Simulation summary

Crystal & Space group & Method & Result \\
\hline
CoFe & #166 & DFT-PBEsol & conventional cell volume (hexagonal axes) 65.14 Å³; number of atoms in the cell 6; volume per atom 10.86 Å³ \\
Ba4Bi2O & #107 & r2SCAN+rVV10 & conventional cell volume (Z = 2) 519.1 Å³ \\
Ta4WMo5 & #123 & EAM (force field) & conventional cell volume (10 atoms) 165.3 Å³ \\
Cr2Fe & #69 & DFT-PBEsol & conventional cell volume (Z = 4) 131.8 Å³ \\
AgLuO2 & #141 & SevenNet-0 (machine-learned potential) & conventional cell volume 221.5 Å³; number of formula units Z 4; volume per atom 13.84 Å³ \\
Mo5As4 & #87 & AM05 & conventional cell volume 299.4 Å³; number of formula units Z 2 \\
ZrTi4C5 & #12 & DFT-r2SCAN & conventional cell volume (20 atoms) 215.2 Å³ \\
Sn3IrPO4 & #146 & DFT-PBE & conventional cell volume (hexagonal axes) 430.1 Å³; number of formula units Z 3 \\
Mg3Cd2ZnTe6 & P-4m2 & DFT-r2SCAN & conventional cell volume 400.5 Å³; number of formula units Z 1; volume per atom 33.38 Å³ \\
CuLi2Sn & Fm-3m & DFT (LDA) & conventional cell volume (Z = 4) 229.7 Å³ \\
Sr2ZnMoO6 & I4/m & DFT-PBEsol & conventional cell volume 246.2 Å³; number of atoms in the cell 20 \\
Mg3CuAl3Si2 & #189 & DFT (LDA) & conventional cell volume 147.8 Å³; number of atoms in the cell 9 \\
molybdenum monophosphide & #187 & DFT-r2SCAN & conventional cell volume (Z = 1) 28.84 Å³ \\
Na2ZnGeO4 & I-4 & DFT-r2SCAN & conventional cell volume (16 atoms) 207.8 Å³ \\
Sc2(CO3)F4 & Amm2 & DFT-HSE06 & conventional cell volume (Z = 2) 280.6 Å³ \\
NiAs-type CuSn & - & DFT-r2SCAN & conventional cell volume 74.32 Å³; number of atoms in the cell 4 \\